We ran r2SCAN+rVV10 on tetragonal MnAl(001)/cubic ZnAl$_{2}$O$_{4}$(110), lattice match 2 (remark: this method failed a lab check: work of separation) and found that its work of separation is 1.68 J/m². When trigonal La$_{2}$O$_{3}$(0001)/rhombohedral MgCN$_{2}$(01-12) is calculated with r2SCAN+rVV10, the work of separation is 0.87 J/m², the shortest distance across is 2.08 Å and the interface dipole is -0.65 eV. We ran r2SCAN+rVV10 on Cu(111) on TaN-ended Ta2N(11−21) (ε-Fe2N structure) and found that its work of separation is 3.40 J/m², its work of adhesion (at most twice the metal's surface energy) is 3.40 J/m², its contact angle is 33.4 degrees and its spacing is 2.17 Å. When F-43m AgI(100) on Pa-3 MgSe2(100) is calculated with r2SCAN+rVV10, the work of separation is 0.598 J/m², the shortest distance across is 2.61 Å and the interface dipole is 0.156 eV. When P3121 BaZnO2(01-12) on I-42d ZnGeAs2(101) is calculated with r2SCAN+rVV10, the work of separation is 1.09 J/m², the shortest distance across is 1.84 Å and the interface dipole is -2.14 eV. We ran r2SCAN+rVV10 on Pbcn Rh2O3(100) on I-4 Cu2ZnSnS4(001), fit 3 and found that its work of separation is 2.26 J/m², its shortest distance across is 1.94 Å and its interface dipole is 0.550 eV. We ran r2SCAN+rVV10 on orthorhombic Ni$_{2}$Si(001)/cubic TiN(100) and found that its work of separation is 2.28 J/m², its shortest distance across is 1.85 Å and its contact potential is 1.74 eV. When Fm-3m LiBr(110) on Fddd InOF(100) is calculated with r2SCAN+rVV10, the work of separation is 0.967 J/m², the shortest distance across is 1.85 Å and the interface dipole is -0.377 eV. When tetragonal SrHCl(101)/cubic GaP(110) is calculated with r2SCAN+rVV10, the work of separation is 0.50 J/m², the shortest distance across is 1.66 Å and the interface dipole is -0.62 eV. When orthorhombic YF$_{3}$(111)/rhombohedral KTbS$_{2}$(10-11) is calculated with r2SCAN+rVV10, the work of separation is 0.97 J/m², the shortest distance across is 2.30 Å and the interface dipole is 0.44 eV. When orthorhombic Ni$_{2}$Ge(001)/tetragonal InGaSb$_{2}$(112) [zincblende (110)] is calculated with r2SCAN+rVV10 (remark: this method failed a lab check: work of separation), the work of separation is 2.27 J/m². We ran r2SCAN+rVV10 on cubic MgCu$_{2}$(110)/tetragonal NbGa$_{3}$(101) and found that its work of separation is 3.13 J/m², its shortest distance across is 2.34 Å and its contact potential is -0.44 eV. When two-layer MgBr$_{2}$ is calculated with r2SCAN+rVV10, the work of separation is 0.176 J/m², the shear stiffness is 9.08 GPa/nm and the gap between the layers' outermost nuclei is 3.28 Å. When cubic BN(110)/cubic Ho$_{2}$O$_{3}$(110) is calculated with r2SCAN+rVV10, the work of separation is 1.93 J/m², the shortest distance across is 1.47 Å and the interface dipole is 3.05 eV. When rhombohedral RbLaO$_{2}$(0001)/cubic Mg$_{2}$Sn(111) is calculated with r2SCAN+rVV10, the work of separation is 0.167 J/m², the shortest distance across is 3.54 Å and the interface dipole is -1.35 eV. When cubic CsF(100)/monoclinic Lu$_{2}$SiO$_{5}$(10-1) is calculated with r2SCAN+rVV10, the work of separation is 0.56 J/m², the shortest distance across is 2.07 Å and the interface dipole is -2.01 eV.